Simulation summary

crystal; symmetry; functional; result
CrFe4Pd; F-43m; DFT-r2SCAN; "ωp 4.06 eV; square root of the mean-square Fermi velocity 4.00 ×10⁵ m/s; product of resistivity and mean free path 14.4 ×10⁻¹⁶ Ω m²; spin polarization P of the electric current 26 %"
MnRh2As; Immm; DFT-r2SCAN; "ωp 4.77 eV; square root of the mean-square Fermi velocity 6.20 ×10⁵ m/s; product of resistivity and mean free path 14.4 ×10⁻¹⁶ Ω m²; smallest intraband plasma frequency 3.64 eV; largest intraband plasma frequency 6.17 eV; resistivity × MFP along the best axis 9.09 ×10⁻¹⁶ Ω m²"
ScZrFe2; P4/mmm; DFT-r2SCAN; "ωp 4.97 eV; square root of the mean-square Fermi velocity 3.81 ×10⁵ m/s; product of resistivity and mean free path 8.55 ×10⁻¹⁶ Ω m²; smallest intraband plasma frequency 4.76 eV; largest intraband plasma frequency 5.08 eV; resistivity × MFP along the best axis 7.89 ×10⁻¹⁶ Ω m²"
LiAcNp2N4; Cmcm; DFT-r2SCAN; "ωp 0.76 eV; square root of the mean-square Fermi velocity 1.75 ×10⁵ m/s; product of resistivity and mean free path 171 ×10⁻¹⁶ Ω m²; smallest intraband plasma frequency 0.31 eV; largest intraband plasma frequency 1.14 eV; resistivity × MFP along the best axis 79.4 ×10⁻¹⁶ Ω m²"
Ti2PdBi; P-3m1; r2SCAN+rVV10; "ωp 2.32 eV; square root of the mean-square Fermi velocity 2.63 ×10⁵ m/s; product of resistivity and mean free path 27.7 ×10⁻¹⁶ Ω m²; smallest intraband plasma frequency 2.28 eV; largest intraband plasma frequency 2.40 eV; resistivity × MFP along the best axis 26.7 ×10⁻¹⁶ Ω m²"
Ir5CuGa4; P4/mmm; DFT-r2SCAN; "ωp 4.94 eV; square root of the mean-square Fermi velocity 7.09 ×10⁵ m/s; product of resistivity and mean free path 14.9 ×10⁻¹⁶ Ω m²; smallest intraband plasma frequency 3.76 eV; largest intraband plasma frequency 5.44 eV; resistivity × MFP along the best axis 12.4 ×10⁻¹⁶ Ω m²"
LaScCu2Ga2; P-3m1; DFT-r2SCAN; "ωp 3.65 eV; square root of the mean-square Fermi velocity 4.72 ×10⁵ m/s; product of resistivity and mean free path 18.5 ×10⁻¹⁶ Ω m²; smallest intraband plasma frequency 3.28 eV; largest intraband plasma frequency 3.82 eV; resistivity × MFP along the best axis 17.9 ×10⁻¹⁶ Ω m²"
YRh3H6; R32; DFT-r2SCAN; "ωp 4.67 eV; square root of the mean-square Fermi velocity 5.29 ×10⁵ m/s; product of resistivity and mean free path 12.1 ×10⁻¹⁶ Ω m²; smallest intraband plasma frequency 4.63 eV; largest intraband plasma frequency 4.69 eV; resistivity × MFP along the best axis 12.1 ×10⁻¹⁶ Ω m²"
MnNi4Cu; P21/m; DFT-r2SCAN; "ωp 5.34 eV; square root of the mean-square Fermi velocity 4.21 ×10⁵ m/s; product of resistivity and mean free path 9.77 ×10⁻¹⁶ Ω m²; smallest intraband plasma frequency 5.08 eV; largest intraband plasma frequency 5.53 eV; resistivity × MFP along the best axis 8.63 ×10⁻¹⁶ Ω m²"
Sc4AuZn3; P4/mmm; DFT-r2SCAN; "ωp 3.21 eV; square root of the mean-square Fermi velocity 3.76 ×10⁵ m/s; product of resistivity and mean free path 19.4 ×10⁻¹⁶ Ω m²; smallest intraband plasma frequency 3.12 eV; largest intraband plasma frequency 3.38 eV; resistivity × MFP along the best axis 18.9 ×10⁻¹⁶ Ω m²"
CaPdZnGa2; I-4m2; DFT-r2SCAN; "ωp 6.22 eV; square root of the mean-square Fermi velocity 7.98 ×10⁵ m/s; product of resistivity and mean free path 10.5 ×10⁻¹⁶ Ω m²; smallest intraband plasma frequency 6.17 eV; largest intraband plasma frequency 6.30 eV; resistivity × MFP along the best axis 10.1 ×10⁻¹⁶ Ω m²"
CaRh3Ge7; R-3c; DFT-r2SCAN; "ωp 2.71 eV; square root of the mean-square Fermi velocity 4.24 ×10⁵ m/s; product of resistivity and mean free path 30.9 ×10⁻¹⁶ Ω m²; smallest intraband plasma frequency 2.00 eV; largest intraband plasma frequency 3.00 eV; resistivity × MFP along the best axis 25.8 ×10⁻¹⁶ Ω m²"